1. rhombohedral ordered Mg0.5Hg0.5O (space group #166): LDA unit cell volume (hexagonal axes) 153.1 Å³, number of atoms in the cell 12, volume per atom 12.75 Å³
2. orthorhombic Ag-Cu-Bi compound Ag3Cu3Bi2 (space group #25): vdW-DF-cx volume of the conventional unit cell 145.0 Å³, number of formula units Z 1
3. orthorhombic HgSO4 (mercuric sulfate) (space group #31): PBEsol volume of the unit cell (12 atoms) 154.2 Å³
4. cubic Mg3CuO4 (magnesium copper oxide) (space group #221): r²SCAN+rVV10 unit cell volume (Z = 1) 73.43 Å³, volume per atom 9.179 Å³
5. Rh (rhodium): PBEsol cell volume 54.33 Å³, number of atoms in the cell 4
6. trigonal VBGe2 (space group #156): PET-MAD-S 1.6 (machine-learned potential) cell volume 60.60 Å³, number of formula units Z 1
7. HfNb2 (space group Cmmm): r²SCAN volume of the conventional unit cell (12 atoms) 233.0 Å³, volume per atom 19.41 Å³
8. rhombohedral Hf-Pd-Au-Sn compound Hf6Pd3Au4Sn7 (space group #146): r²SCAN unit cell volume (hexagonal axes, Z = 3) 1358 Å³
9. cubic La-Tl compound La3Tl (space group #221): PET-OMat-S (machine-learned potential) volume of the unit cell 131.1 Å³, number of formula units Z 1
10. Ba2Pd (space group P-3m1): r²SCAN+rVV10 volume of the conventional unit cell 274.3 Å³, number of atoms in the cell 6, volume per atom 45.71 Å³
11. tetragonal Cr-Ag-Al compound CrAgAl2 (space group #123): r²SCAN cell volume V (8 atoms) 123.0 Å³
12. orthorhombic GaAl3As4 (gallium aluminum arsenide) (space group #38): PBEsol cell volume V 365.9 Å³, number of formula units Z 2
13. boron subarsenide (B6As): PET-OMat-S+D3(BJ) (machine-learned potential) conventional cell volume (hexagonal axes) 381.6 Å³, number of atoms in the cell 42
14. orthorhombic W2TiMoSe8 (tungsten titanium molybdenum selenide) (space group #25): r²SCAN+D3(BJ) volume of the conventional unit cell (Z = 1) 249.5 Å³
15. tetragonal Hf2TiSi2 (hafnium titanium silicide) (space group #127): r²SCAN volume of the unit cell 171.6 Å³, number of formula units Z 2, volume per atom 17.16 Å³
16. 4H-Ge (space group P63/mmc): PBE conventional cell volume 191.8 Å³, number of atoms in the cell 8
17. rhombohedral Ge2SiN4 (space group #160): PBEsol cell volume (hexagonal axes) 394.2 Å³, number of formula units Z 6
18. Ta14SiGe (space group Cmmm): PBEsol conventional cell volume 553.3 Å³, number of formula units Z 2, volume per atom 17.29 Å³
19. cubic Y-Cu-Ga compound Y2CuGa (space group #225): PET-OMat-S (machine-learned potential) unit cell volume 354.6 Å³, number of atoms in the cell 16
20. monoclinic Mg2V3FeO8 (magnesium vanadium iron oxide) (space group #12): PBE+U conventional cell volume (Z = 2) 312.8 Å³
21. BaFe2ZrO6 (space group P4/mmm): rigid-ion Morse (force field) unit cell volume 115.3 Å³, number of formula units Z 1
22. tetragonal Rh-Ti-Sn compound Rh2TiSn (space group #139): r²SCAN+D3 cell volume 122.2 Å³, number of atoms in the cell 8, volume per atom 15.28 Å³
23. ZrSiO4 (space group I41/amd): r²SCAN volume of the conventional unit cell (Z = 4) 262.8 Å³, volume per atom 10.95 Å³
24. hexagonal Na-Au-Bi compound Na2AuBi (space group #194): r²SCAN+rVV10 cell volume V 207.8 Å³, number of atoms in the cell 8
25. hexagonal Zr-Nb-Al-Sn compound Zr3Nb2AlSn3 (space group #193): r²SCAN unit cell volume 364.5 Å³, number of atoms in the cell 18
26. orthorhombic Co-In-Ga compound CoInGa2 (space group #63): r²SCAN volume of the unit cell (16 atoms) 255.5 Å³
27. monoclinic Zr4PdPt3Ge4 (zirconium palladium platinum germanide) (space group #6): PBEsol volume of the conventional unit cell (12 atoms) 201.2 Å³
28. SiSTe (space group P21/c): r²SCAN+D3(BJ) unit-cell volume (Z = 4) 349.1 Å³
29. Ni2Al3 (space group I4/mmm): r²SCAN cell volume V (10 atoms) 124.7 Å³, volume per atom 12.47 Å³
30. monoclinic LaTiTaO6 (lanthanum titanium tantalum oxide) (space group #5): r²SCAN volume of the conventional unit cell (36 atoms) 474.8 Å³
31. CePtSi2 (space group Cmcm): r²SCAN volume of the conventional unit cell 304.6 Å³, number of formula units Z 4
32. tetragonal Hg-Cd compound HgCd (space group #123): r²SCAN+rVV10 unit-cell volume 44.72 Å³, number of formula units Z 1